Simulation summary

Task: estimate the PBEsol+DMFT result for PtMo₄ (R3̄m).
Answer: Sommerfeld constant 9.620 mJ/(mol K²)

Task: estimate the PBEsol+DMFT result for WVTa₂N₄ (P3m1) ((0001)-plane biaxial strain: -3.6%).
Answer: Sommerfeld constant 4.320 mJ/(mol K²)

Q: What does PBEsol+DMFT give for CoCuAuNi2 (P4mm)?
A: The Sommerfeld constant is 88.40 mJ/(mol K²).

Q: What does PBEsol+DMFT give for GaNiAu₄ (Cmmm)?
A: The Sommerfeld constant is 7.494 mJ/(mol K²).